formula & functional & computed height of the onset of absorption above the band gap [eV] & birefringence at 589 nm & refractive index at 589 nm & experimental value \\
\hline
rock-salt MgSe & an independent-particle absorption spectrum (r2SCAN, shifted to G0W0's gap) & 0.83 & 0.000 & 2.41 & refractive index 2.44 (rock salt, at 589 nm) \\